Formula & Symmetry & Theory & Remark & Result \\
\hline
KTl$_3$Zn$_2$B$_4$O$_{10}$ & P$\bar{1}$ & DFT (r2SCAN) & - & unit cell volume 611.6 Å³; number of formula units Z 2 \\
intermetallic Ni$_3$Pd & I4/mmm & DFT (r2SCAN) & - & unit cell volume 93.91 Å³; number of formula units Z 2 \\
Ba3SiO & Imma & r²SCAN+rVV10 & - & unit cell volume 606.8 Å³; number of atoms in the cell 20 \\
hexagonal diamond Si & - & modified Tersoff (force field) & - & unit cell volume 80.01 Å³; number of atoms in the cell 4 \\
K2Be2O3 & P21/c & DFT (r2SCAN) & - & unit cell volume (14 atoms) 185.4 Å³ \\
indium scandium nitride (InScN$_2$) & P$\bar{4}$m2 & DFT (PBEsol) & - & unit cell volume 59.03 Å³; number of formula units Z 1; volume per atom 14.76 Å³ \\
Al$_3$P$_2$As & Imm2 & GFN1-xTB (tight binding) & - & unit cell volume 257.1 Å³; number of formula units Z 2 \\
tetragonal Cd$_3$P$_2$ & - & MACE-MPA-0 (machine-learned potential) & - & unit cell volume 984.4 Å³; number of atoms in the cell 40 \\
cubic BAs & - & SCAN & - & unit cell volume 109.1 Å³; number of atoms in the cell 8 \\
intermetallic La$_3$AuGa$_2$ & P4/mmm & DFT (r2SCAN) & - & unit cell volume 161.2 Å³; number of formula units Z 1 \\
intermetallic Mg$_2$MnCu$_3$Bi$_3$ & Imm2 & DFT (r2SCAN) & - & unit cell volume 380.5 Å³; number of formula units Z 2 \\
intermetallic Mo$_2$Al$_3$ & P4/m & DFT-LDA & - & unit cell volume 146.5 Å³; number of atoms in the cell 10 \\
TaOBr$_2$I & C2/m & r²SCAN+D3(BJ) & - & unit cell volume (20 atoms) 561.6 Å³ \\
intermetallic Hf$_2$PdGa & Fm$\bar{3}$m & PET-MAD-S 1.6 (machine-learned potential) & - & unit cell volume (16 atoms) 284.3 Å³ \\
intermetallic CoZn$_2$ & P$\bar{3}$m1 & DFT (r2SCAN) & - & unit cell volume (3 atoms) 38.28 Å³ \\
titanium vanadium molybdenum boride (TiV$_2$Mo$_3$B$_4$) & Amm2 & DFT (r2SCAN) & - & unit cell volume (Z = 2) 215.6 Å³ \\
potassium sodium selenide (K$_5$NaSe$_3$) & P$\bar{6}$2m & PET-OMat-S (machine-learned potential) & - & unit cell volume (9 atoms) 340.3 Å³ \\
intermetallic Zr$_3$VPd$_4$Pb$_4$ & P$\bar{4}$3m & DFT (r2SCAN) & - & unit cell volume (Z = 1) 262.8 Å³ \\
cesium silver nickel chloride (Cs$_3$Ag$_2$NiCl$_9$) & P$\bar{3}$m1 & r²SCAN+U+rVV10 & - & unit cell volume (Z = 1) 384.6 Å³ \\
ZrNbAl4 & F-43m & MS0 & - & unit cell volume (Z = 4) 399.7 Å³ \\
CuAuZnGeSe$_4$ & I$\bar{4}$ & TPSSh & - & unit cell volume (Z = 2) 372.2 Å³; volume per atom 23.26 Å³ \\
LuGa(BO$_3$)$_2$ & R$\bar{3}$ & hybrid DFT (HSE06) & - & unit cell volume (hexagonal axes, Z = 3) 297.0 Å³ \\
WMoTeSe$_3$ & P1 & rVV10 & doubtful: it relaxed to a cell whose proportions differ from the given one's by over 8% & unit cell volume (12 atoms) 272.7 Å³ \\
wurtzite ZnS & P63mc & hybrid DFT (HSE06) & - & unit cell volume (Z = 2) 79.74 Å³ \\
lutetium scandium phosphide (LuScP$_2$) & R$\bar{3}$m & WC & - & unit cell volume (hexagonal axes) 229.6 Å³; number of formula units Z 3 \\
K$_2$CaH$_3$F & Immm & DFT (r2SCAN) & - & unit cell volume 270.8 Å³; number of atoms in the cell 14 \\
BaVN$_2$I & C222$_1$ & r²SCAN+rVV10 & - & unit cell volume 448.4 Å³; number of atoms in the cell 20 \\
intermetallic HfTiNbSn & P4mm & DFT (r2SCAN) & - & unit cell volume 78.03 Å³; number of formula units Z 1 \\
Z-phase TaCrN & P4/nmm & rev-vdW-DF2 & - & unit cell volume 66.32 Å³; number of atoms in the cell 6; volume per atom 11.05 Å³ \\
zirconium platinum sulfide (ZrPt$_3$S$_8$) & P$\bar{3}$m1 & rev-vdW-DF2 & - & unit cell volume 230.5 Å³; number of atoms in the cell 12 \\
lanthanum yttrium titanium oxide (La$_3$YTi$_4$O$_{14}$) & R$\bar{3}$m & DFT (r2SCAN) & - & unit cell volume (hexagonal axes, 66 atoms) 830.3 Å³ \\
CrB-type NbB & Cmcm & MACE-MPA-0 (machine-learned potential) & - & unit cell volume 92.38 Å³; number of formula units Z 4 \\